Crystal  Space group  Case  Functional  Remark  Result
AgInTiS3  Cmcm  -  r2SCAN meta-GGA  -  average volume per atom 21.6 A^3/atom
Ce2HoYN4  P2/m  -  r2SCAN meta-GGA  -  net magnetisation (Ho-4f moments not included) 0.00 μB per formula unit
Cu2MgZrO4  P2/m  temperature: 300  Boltzmann equation in PET-MAD, on a structure that the potential relaxed and DFT didn't  -  direction-averaged lattice thermal conductivity at 300 K from the phonon BTE with a machine-learning interatomic potential 7.18 W/(m K); largest eigenvalue of the κl tensor at 300 K (MLIP + BTE) 10.26 W/(m K); lattice contribution to the thermal conductivity at 300 K, minimized over direction (Boltzmann equation, ML interatomic potential) 4.65 W/(m K); κL,max/κL,min at 300 K (MLIP, BTE) 2.21; MLIP-BTE average κ_lat at 300 K with no isotope scattering 7.29 W/(m K); mean relative phonon linewidth at 300 K (BTE, machine-learning potential) 2.90 %
Sr2CoSbN  P4/mmm  -  r2SCAN + spin-orbit coupling  -  m_orb(Co) for M ∥ c 0.067 μ_B; cobalt orbital moment m_orb for S ∥ a 0.068 μ_B
6H-perovskite Ba3CaSb2O9  -  -  r2SCAN meta-GGA  -  phonon frequency ω of the mode with the highest Raman intensity 765 cm-1; area % of the strongest Raman peak 27; scattering efficiency of the strongest Raman line 100 ×10⁻⁹ per cm per sr; Raman scattering efficiency integrated over the whole spectrum 380 ×10⁻⁹ per cm per sr; directionally averaged high-frequency permittivity 3.61
Cu3ZrSe4  Amm2  -  r2SCAN meta-GGA  -  calculated band gap 0.00 eV
ScMgAu4  C2/m  -  r2SCAN meta-GGA  -  E_form -0.66 eV/atom
Cs2Ce2SnS6  C2/m  -  r2SCAN+rVV10  -  occupied Sn 5s band centre relative to the VBM -4.77 eV; occupation n_5p per Sn atom 1.6; occupation n_3p per S atom 4.7; occupied S 3p band centre relative to the VBM -2.18 eV
MgCd2HgTe4  -  (11-20) film, about 9 Å thick  GGA-PBEsol  -  a 7.948 Å; unit cell dimension b 15.17 Å; average nearest-neighbor distance ⟨dNN⟩ 2.758 Å; thickness between the outermost atoms 7.457 Å
NiIrSe4  C2/m  -  r2SCAN+rVV10  -  ħω_p 3.41 eV; root-mean-square Fermi velocity 5.30 ×10⁵ m/s; figure of merit ρ0λ 24.7 ×10⁻¹⁶ Ω m²; lowest plasma frequency ωp 2.68 eV; maximum plasma frequency 3.79 eV; best-axis ρλ 20.7 ×10⁻¹⁶ Ω m²
(100) Y3GaN surface  Pm-3m  -  r2SCAN meta-GGA  -  specific surface energy 1.14 J m⁻²
Rb4CaBr6  R-3c  holes  r2SCAN + spin-orbit coupling  The holes are so heavy that they may hop rather than move in bands, which the calculation assumes  thermoelectric power at 600 K and a carrier density of 1e+18 cm⁻³ 738 μV/K; thermoelectric power at 600 K and a carrier density of 1e+19 cm⁻³ 540 μV/K; thermoelectric power at 600 K and a carrier density of 1e+20 cm⁻³ 343 μV/K; thermoelectric power at 600 K and a carrier density of 1e+21 cm⁻³ 158 μV/K
β-Al0.25In0.25Ga1.5O3/β-In0.5Ga1.5O3 heterostructure on β-Al0.25In0.25Ga1.5O3(010)  -  -  a dielectric-dependent hybrid + spin-orbit coupling  -  barrier height for electrons going from β-Al0.25In0.25Ga1.5O3 to β-In0.5Ga1.5O3 -0.462 eV; calculated band gap of β-Al0.25In0.25Ga1.5O3 4.94 eV; calculated band gap of β-In0.5Ga1.5O3 4.46 eV
FePaF6  Immm  -  r2SCAN+U  -  energy above the ground-state hull 65 meV atom⁻¹; volumetric mass density 4.28 g cm⁻³; DFT+SOC formation energy -3.497 eV/atom
CaZnGe2O6  C2/c  -  r2SCAN meta-GGA  -  heat capacity per unit mass at constant volume and 298 K 0.534 kJ/(kg K)
Sr2PdAu3Ge4  P-4m2  -  r2SCAN meta-GGA  -  unscreened free-carrier plasma energy ħω_p 4.93 eV; smallest eigenvalue of the unscreened plasma frequency tensor 3.51 eV; lowest-energy plasmon 12.99 eV; −Re(ε)/Im(ε) at a wavelength of 633 nm 0.74; total solar absorptance of an opaque surface 36 %; daylight transmission at 10 nm thickness 41 %
Sr3V2O8  R-3m  -  r2SCAN meta-GGA  -  Vzz at the V nucleus -0.84 ×10²¹ V/m²; asymmetry parameter η of the V EFG tensor 0.00; V quadrupolar coupling constant CQ (absolute value) 1.05 MHz; frequency of the uppermost V NQR line 0.226 MHz
Au5Al3  Cmmm  -  r2SCAN meta-GGA  -  average volume per atom 16.4 A^3/atom
HfZrO4  P2_1  absolute temperature 600 K  r2SCAN meta-GGA  -  κ_lat 4.5 W/(m K); κ_lat without phonon-isotope scattering 4.5 W/(m K); κ_lat (grain size 100 nm) 3.6 W/(m K); lattice thermal diffusivity 1.3 mm²/s; isochoric volumetric heat capacity 3.40 MJ/(m³ K); heat-capacity-weighted phonon–phonon linewidth in per cent of frequency 4.0
La4CoInTe  Cmcm  -  r2SCAN meta-GGA  -  ħω_p 2.23 eV; root-mean-square Fermi velocity 2.93 ×10⁵ m/s; figure of merit ρ0λ 31.1 ×10⁻¹⁶ Ω m²; lowest plasma frequency ωp 1.84 eV; maximum plasma frequency 2.56 eV; best-axis ρλ 24.8 ×10⁻¹⁶ Ω m²
SbTe2Se6  C2/m  -  Eliashberg theory (on r2SCAN's linear response, with PBEsol's spin-orbit correction)  relaxed again to a volume 8% larger than its try's  γ (r2SCAN, with SOC correction if any) 10.83 mJ/(mol K²); anisotropic Eliashberg Tc (r2SCAN, with any spin-orbit correction) 4.4 K; dimensionless e-ph coupling constant 0.94; superconducting Tc within the isotropic approximation to Eliashberg theory 4.3 K
ZnGa2ON2  P3m1  -  HSE06 hybrid DFT  -  E_form -0.87 eV/atom
GdCo9Si2  I4_1/amd  155Gd Mössbauer effect  r2SCAN meta-GGA  -  Gd isomer shift relative to the SmPd3 source 0.32 mm/s; quadrupole coupling eQV_zz at the Gd site 1.65 mm/s; Vzz at the Gd nucleus 3.75 ×10²¹ V/m²; asymmetry parameter η of the Gd EFG tensor 0.00
orthorhombic Ag3PS4(100) on monoclinic MgWO4(11-1)  -  -  r2SCAN+rVV10 with HSE06 band edges  -  barrier height for holes going from Ag3PS4 to MgWO4 2.45 eV; barrier height for electrons going from MgWO4 to Ag3PS4 -0.06 eV
C4H12CaO10  P-1  N_O defect, 2i site, fractional coordinates 0.18, 0.52, 0.41, in equilibrium with the competing phases the host would decompose into  r2SCAN+rVV10 with HSE06 band edges  further charges may be stable  formation energy (charge +1, Fermi level at VBM) 0.85 eV; formation energy (charge 0, Fermi level at VBM) 3.29 eV; formation energy (charge -1, Fermi level at VBM) 5.71 eV
(10-1) YSc2In3Se6 surface  C2/m  2 Se termination above Se, from the bulk band edges  r2SCAN+rVV10  -  surface electron affinity (EA) 3.12 eV
(101) Ag2MgSiS4 surface  I-42m  -  r2SCAN+rVV10  -  specific surface energy 0.61 J m⁻²
Al2ZnGeN4  I-4  -  PET-OMAD-S (machine-learned potential)  -  frequency of the lowest Γ-point optical mode (negative values denote imaginary frequencies) 188.6 cm-1
CaNi2O3(O2)  Pmmn  absolute temperature 300 K  r2SCAN+U  -  phonon thermal conductivity along the a axis 12 W/(m K); b-direction phonon thermal conductivity kph 13 W/(m K); c-axis phonon thermal conductivity kph 4.6 W/(m K)
N2S3Cl2  P2_1  two-dimensional (2D) nanosheet, number of layers: 2  PET-MAD-S 1.6+D3(BJ) (machine-learned potential)  -  cleaving energy 0.35 J m⁻²
TiNbC  P3m1  3 + 3 superlattice  PBEsol+D3(BJ)-ATM  -  D(E) averaged from about 0.4 eV below to about 0.4 eV above EF 0.735 states/eV per atom
NaSbTe2  P-3m1  -  r2SCAN+rVV10  -  net spin moment 0.00 μ_B/atom